Computed values

Within hybrid DFT (HSE06), BaGa2(P2O7)2 in P-1 is found to have a theoretical smallest valence-to-conduction band separation at the same k-point of 7.07 eV and a bandgap calculated with spin–orbit coupling (SOC) of 6.95 eV.

Within r²SCAN+rVV10, YbBr2 in Pnnm is found to have a theoretical smallest valence-to-conduction band separation at the same k-point of 0.98 eV and a bandgap calculated with spin–orbit coupling (SOC) of 0.44 eV.

Within hybrid DFT (HSE06), K2PaV2O7 in C2/m is found to have a theoretical smallest valence-to-conduction band separation at the same k-point of 1.21 eV and a bandgap calculated with spin–orbit coupling (SOC) of 1.03 eV.

Within hybrid DFT (HSE06), BaPt2S3 in No. 92 is found to have a theoretical smallest valence-to-conduction band separation at the same k-point of 2.38 eV, a bandgap calculated with spin–orbit coupling (SOC) of 2.30 eV and a theoretical smallest same-k valence-to-conduction gap with SOC of 2.38 eV.

Within HSE06+D3, ordered Cd0.5Zn0.5S in No. 122 is found to have a theoretical smallest valence-to-conduction band separation at the same k-point of 2.70 eV, a D_calc of 4.63 g cm⁻³ and a signed distance to the hull of all other phases (positive above) of 6 meV atom⁻¹.

Cd2SiO4 in No. 70 was studied in rVV10, where its theoretical smallest valence-to-conduction band separation at the same k-point equals 1.44 eV.

Within hybrid DFT (HSE06), NaPb2PuO6 in No. 146 is found to have a theoretical smallest valence-to-conduction band separation at the same k-point of 2.44 eV.

warwickite MgGaO(BO3) was studied in hybrid DFT (HSE06), where its theoretical smallest valence-to-conduction band separation at the same k-point equals 5.31 eV.

SrAs2Te in No. 63 was studied in hybrid DFT (HSE06), where its theoretical smallest valence-to-conduction band separation at the same k-point equals 1.06 eV and its bandgap calculated with spin–orbit coupling (SOC) equals 0.89 eV.

Within hybrid DFT (HSE06), CaFe3N3 in P21/m is found to have a theoretical smallest valence-to-conduction band separation at the same k-point of 1.19 eV.

Within GW (G0W0@r²SCAN), half-Heusler TiCoSb is found to have a theoretical smallest valence-to-conduction band separation at the same k-point of 1.89 eV, a spectral weight of the quasiparticle peak at the VBM of 0.69, a bandgap calculated with spin–orbit coupling (SOC) of 1.31 eV and a theoretical smallest same-k valence-to-conduction gap with SOC of 1.88 eV.

Within hybrid DFT (HSE06), K5AuP2 in P63/mmc is found to have a theoretical smallest valence-to-conduction band separation at the same k-point of 1.29 eV, a bandgap calculated with spin–orbit coupling (SOC) of 1.23 eV and a theoretical smallest same-k valence-to-conduction gap with SOC of 1.23 eV.